Computed values

Ra2PbO4 [Pbam] / DFT (r2SCAN) (remark: the crystal is unstable) / reaction energy for O2 evolution 2.21 eV per molecule
Ruddlesden-Popper barium orthoplumbate [I4/mmm, No. 139] / DFT (r2SCAN) / reaction energy for O2 evolution 3.50 eV per molecule / mass loss as O2 in the first decomposition step 2.9 %